LuPt5 (space group P6/mmm); DFT-r2SCAN; volume of the unit cell: 107.2 Å³; number of formula units Z: 1
potassium lead chloride (space group P2_1/c); AM05 (remark: it relaxed far from the starting structure); unit cell volume (Z = 4): 900.5 Å³
Al2NbNi (space group I-4m2); MACE-MPA-0 (machine-learned potential); volume of the conventional unit cell: 119.3 Å³; number of formula units Z: 2
BiSbSeTe2 (space group P21/m); MACE-MPA-0+D3(BJ) (machine-learned potential); unit-cell volume: 311.1 Å³; number of atoms in the cell: 10
CsNaMoBr6 (space group P312); r2SCAN+U+rVV10; volume of the unit cell (Z = 1): 346.1 Å³
SbAlF6 (space group R-3); DFT-PBEsol; unit-cell volume (hexagonal axes, 24 atoms): 343.7 Å³
β-Ni3Sb (space group Fm-3m); DFT-r2SCAN; volume of the conventional unit cell: 201.8 Å³; number of formula units Z: 4
MgO3Tc (space group R-3); DFT-r2SCAN; volume of the conventional unit cell (hexagonal axes): 320.4 Å³; number of atoms in the cell: 30; volume per atom: 10.68 Å³
AuSb3 (space group P4/mmm); DFT-PBE; volume of the conventional unit cell (4 atoms): 113.2 Å³
Ga3In3S2Se4 (space group Cm); SevenNet-l3i5+D3(BJ) (machine-learned potential); unit cell volume (24 atoms): 628.8 Å³
Ba8O22V7 (space group C2/m); r2SCAN+U; volume of the unit cell (74 atoms): 1109 Å³; volume per atom: 14.98 Å³
niobium hemicarbide (space group P-3m1); DFT-r2SCAN; cell volume (Z = 1): 42.37 Å³